DFT results

r2SCAN + spin-orbit coupling gives n-type carriers in K$_2$Cu$_2$GeS$_4$ in P2/c, no. 13 a thermopower at 300 K for a doping level of 1e+18 cm⁻³ of -392 μV/K, a thermopower at 300 K for a doping level of 1e+19 cm⁻³ of -204 μV/K, a thermopower at 300 K for a doping level of 1e+20 cm⁻³ of -73 μV/K and a thermopower at 300 K for a doping level of 1e+21 cm⁻³ of -59 μV/K.
r2SCAN meta-GGA predicts that intermetallic YbRhCu in Imma, no. 74 has an Yb 5d PDOS at E$_F$ (states/eV/Yb atom) of 0.42, an Yb 4f PDOS at E$_F$ (states/eV/Yb atom) of 2.94, a Rh 4d PDOS at E$_F$ (states/eV/Rh atom) of 0.98 and a Cu 3d PDOS at E$_F$ (states/eV/Cu atom) of 0.19.
r2SCAN meta-GGA predicts that the calcium gallium iridium oxide Ca$_2$GaIrO$_6$ in C2/m, no. 12 has an energy above hull (E$_{hull}$) of 51 meV per atom, an atomisation energy per atom of 5.26 eV/atom, a crystal density of 6.46 g/cm3 and a heat of formation with spin-orbit effects included of -2.156 eV/atom.
r2SCAN meta-GGA gives the (10$\bar{1}$) facet of CuMn(PO$_4$)$_2$ in P2$_1$/m, no. 11 (terminated by 2 O, with O beneath) an energy separation of unfilled surface states below the conduction-band bottom of 0.16 eV and an isotropic part of the surface stress tensor (positive for tension) of 0.0 N/m.
r2SCAN+rVV10 gives C22H32CoN2O10 in P1 an energy above hull (E$_{hull}$) of 148 meV per atom, an atomisation energy per atom of 4.69 eV/atom and a crystal density of 1.62 g/cm3.
HSE06 hybrid DFT gives the (101) facet of InAsS$_3$ in Pnma, no. 62 (As-terminated, with S and S beneath, from the bulk band edges) a surface IP of 5.74 eV.
AM05 gives RbBrF$_2$ in P6$_3$/mmc, no. 194 (remark: without LO-TO splitting) an ω$_{max}$(Γ) of 511 cm⁻¹.
DFT (PBEsol) gives Ba$_3$GeS$_2$O$_3$ in R3m, no. 160 a volume of 23.5 Å³/atom.
HSE06 + spin-orbit coupling gives n-type carriers in barium zirconium oxide Ba$_6$ZrO$_8$ in Fm$\bar{3}$m, no. 225 a thermopower at 600 K for a doping level of 1e+18 cm⁻³ of -600 μV/K, a thermopower at 600 K for a doping level of 1e+19 cm⁻³ of -405 μV/K, a thermopower at 600 K for a doping level of 1e+20 cm⁻³ of -233 μV/K and a thermopower at 600 K for a doping level of 1e+21 cm⁻³ of -106 μV/K.
r2SCAN meta-GGA predicts that LaSc2Ge4 in Immm has a wavelength of the dip in reflectivity of 530 nm and a reflectance at the dip of 42 %.
DD-r2SCANH with spin-orbit coupling gives the calcium niobium oxide CaNb$_2$O$_6$ in Pbcn, no. 60 a computed band gap E$_g$ of 6.23 eV.
r2SCAN meta-GGA predicts that intermetallic Li$_2$AgSn$_2$ in I4$_1$/amd, no. 141 has a computed band gap E$_g$ of 0.00 eV.